Simulation summary

crystal; symmetry; theory; lowest optical phonon at the zone centre (negative if imaginary) [cm⁻¹]; mean electronic relative permittivity; long-wavelength refractive index (mean over directions)
YScO4; Cm; DFT (r2SCAN); 166.1; 4.192; 2.047